| Compound | Space group | Method | Result |
|---|---|---|---|
| cubic intermetallic ScTiNiIr | No. 216 | r²SCAN | ε<sub>2</sub>^inter(3 eV) 14; ε<sub>2</sub>^inter(5 eV) 14 |
| orthorhombic ordered Ba<sub>0.5</sub>Ca<sub>0.5</sub>Pt<sub>5</sub> | No. 47 | r²SCAN | ε<sub>2</sub>^inter(0.5 eV) 100; ε<sub>2</sub>^inter(0.75 eV) 54; ε<sub>2</sub>^inter(1 eV) 49; ε<sub>2</sub>^inter(1.25 eV) 39; ε<sub>2</sub>^inter(1.5 eV) 29; ε<sub>2</sub>^inter(2 eV) 22 |
| cubic intermetallic MgHfNiRh | No. 216 | r²SCAN | ε<sub>2</sub>^inter(3 eV) 12; ε<sub>2</sub>^inter(5 eV) 12 |
| Pd8AlGe2 | C2/m | r²SCAN | ε<sub>2</sub>^inter(3 eV) 10; ε<sub>2</sub>^inter(5 eV) 6.5 |
| Sr2AgAu6Ga | C2/m | r²SCAN | ε<sub>2</sub>^inter(3 eV) 5.9; ε<sub>2</sub>^inter(5 eV) 4.5 |
| TiNb2Se6 | C2/m | r2SCAN+rVV10 | ε<sub>2</sub>^inter(3 eV) 5.7; ε<sub>2</sub>^inter(5 eV) 11 |
| tetragonal intermetallic Y<sub>2</sub>Pd<sub>3</sub>AgAl<sub>4</sub> | No. 115 | r²SCAN | ε<sub>2</sub>^inter(3 eV) 4.9; ε<sub>2</sub>^inter(5 eV) 7.1 |
| tetragonal calcium magnesium rhodium boride Ca<sub>2</sub>MgRh<sub>5</sub>B<sub>2</sub> | No. 127 | r²SCAN | ε<sub>2</sub>^inter(0.5 eV) 65; ε<sub>2</sub>^inter(0.75 eV) 43; ε<sub>2</sub>^inter(1 eV) 26; ε<sub>2</sub>^inter(1.25 eV) 21; ε<sub>2</sub>^inter(1.5 eV) 18; ε<sub>2</sub>^inter(2 eV) 14 |
| monoclinic intermetallic Au<sub>8</sub>GaAl<sub>2</sub> | No. 12 | r²SCAN | ε<sub>2</sub>^inter(3 eV) 10; ε<sub>2</sub>^inter(5 eV) 4.5 |
| Cu4Au4Sn | I4/m | r²SCAN | ε<sub>2</sub>^inter(0.5 eV) 138; ε<sub>2</sub>^inter(0.75 eV) 64; ε<sub>2</sub>^inter(1 eV) 32; ε<sub>2</sub>^inter(1.25 eV) 22; ε<sub>2</sub>^inter(1.5 eV) 15; ε<sub>2</sub>^inter(2 eV) 12 |
| cubic nickel rhodium boride NiRhB | No. 216 | r²SCAN | ε<sub>2</sub>^inter(0.5 eV) 28; ε<sub>2</sub>^inter(0.75 eV) 22; ε<sub>2</sub>^inter(1 eV) 19; ε<sub>2</sub>^inter(1.25 eV) 22; ε<sub>2</sub>^inter(1.5 eV) 22; ε<sub>2</sub>^inter(2 eV) 16 |
| tetragonal magnesium zinc chromium oxide Mg<sub>6</sub>ZnCrO<sub>8</sub> | No. 123 | r2SCAN+U | ε<sub>2</sub>^inter(3 eV) 0.05; ε<sub>2</sub>^inter(5 eV) 0.12 |